First-principles data

| Formula | Symmetry | System | Functional | Remark | Result |
|---|---|---|---|---|---|
| SnIn2Te | I-42d | (1 0 1) facet, terminated by half a plane of In over Te, from the bulk band edges | HSE06 | - | surface electron affinity 4.41 eV |
| AlBa4Ge3 | Pmm2 | - | r2SCAN | - | magnetisation μ_0M 0.031 T; DOS spin polarization at E_F -28 % |
| ordered In0.875Al0.125 | Fm-3m | neutral Al vacancy defect (Vac_Al), cell size N_atoms = 32 | HSE06 | doubtful | electronic DOS in a window of about ±0.4 eV centered on the Fermi energy 0.513 states/eV per atom |
| GeSi5 | C222 | +1.5% (001) biaxial strain | SG4 | - | average volume per atom 20.6 A^3/atom |